Q: What does DFT (r2SCAN) give for monoclinic Zn3B2O6?
A: The modulus of rigidity is 31.3 GPa, the Young modulus is 84.8 GPa, the lateral contraction ratio ν is 0.36, the mass density is 4.25 g/cm³, the hydrostatic bulk modulus is 76.9 GPa and the Ranganathan–Ostoja-Starzewski anisotropy index is 3.1.

Q: What does DFT (r2SCAN) give for CuRhSc3 (space group Cmcm, No. 63)?
A: The bare Drude plasma energy is 3.71 eV, the smallest principal value of unscreened ħω_p is 3.27 eV, the lowest plasmon energy ħω_pl is 12.70 eV, the plasmonic quality factor −ε1/ε2 at 633 nm is 0.39, the percentage of solar radiation absorbed by an opaque slab is 42 % and the T_vis of a 10 nm film is 46 %.

Task: estimate the r²SCAN+rVV10 shifted to the HSE06 gap result for RaLiSb (space group P63/mmc, No. 194).
Answer: refractive index in the long-wavelength limit 2.91, electronic dielectric constant 8.49, n at 589 nm 3.89, optical anisotropy Δn in the long-wavelength limit 0.172, Δn(589 nm) 0.246 and threshold energy for direct absorption of 1 per micrometer 1.43 eV

Q: What does DFT (r2SCAN) give for IrV2C (space group P63/mmc, No. 194)?
A: The E_f is -0.6 eV per atom.

Q: What does r²SCAN with HSE06 band edges give for an O_N center in Ga2ZnGeN4 (space group I-42m, No. 121)?
A: The trap level Et − Ev (+/0) is 2.96 eV and the trap depth Ec − Et (+/0) is 0.03 eV.

Task: estimate the HSEsol+SOC result for PdPtRhZr (space group Pmmm, No. 47).
Answer: DOS within ~0.2 eV of EF 0.584 states/eV per atom and mean Fermi velocity ⟨vF⟩ 4.107 10⁵ m/s

Task: estimate the DFT (r2SCAN) result for the (131) CuZrHf surface (space group Fmmm, No. 69).
Answer: surface energy σ 1.8 J/m2

Task: estimate the r²SCAN+rVV10 result for C10H5BrF6O3S (space group P-1, No. 2).
Answer: occupation n_2p per C atom 2.4, mean energy of the filled carbon 2p states measured from the valence band edge -5.01 eV, occupation n_1s per H atom 0.7, mean energy of the filled hydrogen 1s states measured from the valence band edge -5.40 eV, occupation n_2p per O atom 4.5 and mean energy of the filled oxygen 2p states measured from the valence band edge -4.56 eV

Task: estimate the DFT (r2SCAN) result for AlTa2HfC4 (space group P1, No. 1) (P1 order with 58% unlike pairs).
Answer: DOS within ~0.4 eV of EF 0.168 states/eV per atom and energy relative to the C2/m ordering 4.057 meV/atom

Task: estimate the DFT (r2SCAN) result for PrBO3 (space group Pnma, No. 62).
Answer: mean phonon frequency ⟨ω⟩ for Pr atoms 136 cm^-1, mean phonon frequency ⟨ω⟩ for B atoms 916 cm^-1 and mean phonon frequency ⟨ω⟩ for O atoms 475 cm^-1

Task: estimate the r²SCAN+rVV10 shifted to the HSE06 gap result for Np2MnCs2S6 (space group C2/m, No. 12).
Answer: calculated offset of the absorption onset above the band gap 0.02 eV, threshold energy for direct absorption of 10 per micrometer 2.36 eV, direct-transition absorption coefficient α(589 nm) 0.00 per μm and ideal solar cell efficiency for a 0.5 μm thick absorber with direct absorption only 17.8 %

Q: What does hybrid DFT (HSE06) give for TaZrScO6 (space group P42nm, No. 102) (-2.4% biaxial strain in the (001) plane)?
A: The unit-cell parameter a is 4.677 Å, the length of lattice vector c is 9.656 Å, the mass density is 6.497 g/cm³, the mean distance to the closest neighbouring atom is 1.991 Å, the d_min(Zr–first shell) is 2.046 Å and the longest Zr–neighbour distance in the first coordination sphere is 2.104 Å.

Task: estimate the a fit to the RPA's screening (on r²SCAN's bands) result for baddeleyite-type NbON (space group P21/c).
Answer: range-separation parameter μ 1.49 Å⁻¹

Q: What does r²SCAN+rVV10 give for a P-4m2 Si3Ge(110) [diamond structure (100)]/I-42d ZnSiAs2(100) heterostructure, coincidence cell 2 (remark: not checked against measurements)?
A: The VBM of Si3Ge relative to ZnSiAs2 is -0.07 eV and the CBM of Si3Ge relative to ZnSiAs2 is -0.94 eV.

Q: What does DFT (r2SCAN) give for Al2SrGe2O8 (space group P-3, No. 147) (at 600 K)?
A: The median MFP of heat-carrying phonons is 9.6 nm, the median group velocity of heat-carrying phonons is 2.7 km/s and the median τph (heat carriers) is 3.4 ps.

Q: What does r²SCAN+rVV10 give for the Tl(0001)–ML Sb2Te3 interface?
A: The unrelaxed work of separation W_sep is 0.518 J/m2, the sheet-to-surface distance is 3.00 Å and the contact work function is 3.63 eV.

Q: What does DFT (r2SCAN) give for Zn2TeF8 (space group C2/m, No. 12)?
A: The density-of-states mass of conduction electrons is 1.5 m_0, the conduction band effective density of states Nc at room temperature is 4.8e+19 cm^-3, the energy separation between the two lowest conduction bands is 2.21 eV, the effective mass of a hole (m*h) is 1.3 m_0, the hole density-of-states effective mass is 3.6 m_0 and the effective valence band density of states (300 K) is 1.7e+20 cm^-3.

Q: What does r²SCAN+U+rVV10 shifted to the HSE06 gap give for MnLi2I5 (space group Cm, No. 8)?
A: The refractive index in the long-wavelength limit is 2.78, the electronic dielectric constant is 7.74, the n at 589 nm is 1.56, the optical anisotropy Δn in the long-wavelength limit is 1.256, the Δn(589 nm) is 0.524 and the threshold energy for direct absorption of 1 per micrometer is 0.78 eV.

Task: estimate the hybrid DFT (HSE06) result for PbSnTh2S6 (space group Pm, No. 6) (1 + 1 superlattice).
Answer: mass density 6.437 g/cm³, mean distance to the closest neighbouring atom 2.771 Å, unit-cell parameter a 8.073 Å, length of lattice vector b 3.997 Å, length of lattice vector c 8.536 Å and angle between the a and c axes of the conventional cell 113.1 deg

Task: estimate the hybrid DFT (HSE06) result for SrNa6Br8 (space group Fm-3m, No. 225).
Answer: calculated minimum direct band gap 5.50 eV, calculated band gap including spin-orbit coupling 5.31 eV and calculated minimum direct band gap with spin-orbit coupling 5.31 eV

Q: What does r²SCAN shifted to the HSE06 gap give for GdBe2B5O11 (space group Pna21, No. 33)?
A: The refractive index in the long-wavelength limit is 1.61, the electronic dielectric constant is 2.59, the n at 589 nm is 1.62, the optical anisotropy Δn in the long-wavelength limit is 0.015, the Δn(589 nm) is 0.016 and the reciprocal dispersive power is 93.

Task: estimate the DFT (r2SCAN) result for C14 Ni3Ti2Si.
Answer: bare Drude plasma energy 3.29 eV, smallest principal value of unscreened ħω_p 2.71 eV, lowest plasmon energy ħω_pl 18.25 eV, percentage of solar radiation absorbed by an opaque slab 39 %, T_vis of a 10 nm film 18 % and hyperbolic bandwidth 0.00 eV

Q: What does r²SCAN+rVV10 with HSE06 band edges give for Mg on In's site in AgZn2InTe4 (space group I-42m) (in the growth that favours it most)?
A: The formation energy (charge +1, Fermi level at VBM) is 1.55 eV, the formation energy (charge 0, Fermi level at VBM) is 0.83 eV and the formation energy (charge -1, Fermi level at VBM) is 0.89 eV.

Task: estimate the HSE06+SOC result for the Si–Si0.8125Ge0.09375Sn0.09375 heterointerface, pseudomorphic on Si(001).
Answer: CBM of Si0.8125Ge0.09375Sn0.09375 relative to Si -0.001 eV, VBM of Si relative to Si0.8125Ge0.09375Sn0.09375 -0.507 eV, calculated band gap Eg of Si 1.123 eV and calculated band gap Eg of Si0.8125Ge0.09375Sn0.09375 0.614 eV